Compound; Space group; Functional; Result
tetragonal LaZnPO; P4/nmm, #129; r2SCAN meta-GGA; "electron–LO-phonon coupling constant αe 0.836; electron polaron binding energy 36 meV; conduction-band polaron mass 0.31 mₑ; Fröhlich coupling constant α for holes 1.29; binding energy of the hole polaron 55 meV; polaronic hole mass 0.73 mₑ"
triclinic CsSnS3; P-1, #2; r2SCAN+rVV10 and r2SCAN; "electron–LO-phonon coupling constant αe 2.32; electron polaron binding energy 57 meV; conduction-band polaron mass 1.4 mₑ; average longitudinal optical (LO) phonon energy 24 meV"
triclinic LuWO4Cl; P-1, #2; r2SCAN meta-GGA; "electron–LO-phonon coupling constant αe 4.00; electron polaron binding energy 199 meV; conduction-band polaron mass 4.4 mₑ; Fröhlich coupling constant α for holes 5.13; binding energy of the hole polaron 259 meV; average longitudinal optical (LO) phonon energy 47 meV"
monoclinic Ga2Si2O7; C2/m, #12; r2SCAN meta-GGA; "electron–LO-phonon coupling constant αe 2.13; electron polaron binding energy 149 meV; conduction-band polaron mass 0.60 mₑ; average longitudinal optical (LO) phonon energy 68 meV"
rhombohedral BaZrO3; R-3c, #167; r2SCAN meta-GGA; "electron–LO-phonon coupling constant αe 2.27; electron polaron binding energy 162 meV; conduction-band polaron mass 0.93 mₑ; Fröhlich coupling constant α for holes 4.00; binding energy of the hole polaron 295 meV; polaronic hole mass 5.2 mₑ"
LaY7O12; C2/c; r2SCAN meta-GGA; "electron–LO-phonon coupling constant αe 2.13; electron polaron binding energy 153 meV; conduction-band polaron mass 0.95 mₑ; average longitudinal optical (LO) phonon energy 70 meV"
monoclinic KSeO2F; P2_1/m, #11; r2SCAN meta-GGA; "electron–LO-phonon coupling constant αe 7.95; Fröhlich coupling constant α for holes 10.3; average longitudinal optical (LO) phonon energy 31 meV"
tetragonal ZnIn2Se4; I-4, #82; r2SCAN+rVV10 and r2SCAN; "electron–LO-phonon coupling constant αe 0.417; electron polaron binding energy 11 meV; conduction-band polaron mass 0.15 mₑ; Fröhlich coupling constant α for holes 0.853; binding energy of the hole polaron 22 meV; polaronic hole mass 0.63 mₑ"